Calculated properties

r2SCAN+rVV10 predicts that SnSeS in P6₃mc, No. 186 has a conduction-band effective mass of 0.37 m_e.
r2SCAN+D3(BJ)-ATM gives MgZn5GeO8 in Immm a conduction-band effective mass of 0.27 m_e.
rVV10 predicts that chromium selenide bromide in P3m1, No. 156 (remark: doubtful) has a conduction-band effective mass of 0.62 m_e.
vdW-DF2 predicts that alpha-tin selenide in Pnma, No. 62 (shear strain of +3.38% between the [010] and [001] directions) has a conduction-band effective mass of 0.22 m_e.
vdW-DF2 predicts that lead metaniobate in C2/m, No. 12 has a conduction-band effective mass of 1.15 m_e.
r2SCAN+D3(BJ) predicts that PdZrHfS₆ in P1, No. 1 (under biaxial strain of -2% in the (010) plane) has a conduction-band effective mass of 0.60 m_e.
TPSS predicts that Al₂Ga₃As₅ in I4̄m2, No. 119 has a conduction-band effective mass of 0.07 m_e.
PBEsol predicts that Al₄PAs₃ in Amm2, No. 38 has a conduction-band effective mass of 0.30 m_e.
rVV10 predicts that ZrCu₂Cl₆ in R3, No. 146 (remark: doubtful) has a conduction-band effective mass of 2.87 m_e.
r2SCAN+U+rVV10 gives Fe₂TlCl₈ in C2/m, No. 12 a conduction-band effective mass of 5.90 m_e.
r2SCAN+rVV10 predicts that ScY₂K₃Se₆ in C2/m, No. 12 has a conduction-band effective mass of 0.65 m_e.
r2SCAN+rVV10 gives C₁₂H₉Cl₅FeN₃P₃ in P2₁/m, No. 11 a conduction-band effective mass of 5.80 m_e.